First-principles data

According to r2SCAN, rhombohedral UB2C (space group R-3m) has a N_6d(EF) of U in states/(eV·U atom) of 0.14, a N_5f(EF) of U in states/(eV·U atom) of 0.82, a N_2p(EF) of B in states/(eV·B atom) of 0.041 and a N_2p(EF) of C in states/(eV·C atom) of 0.035.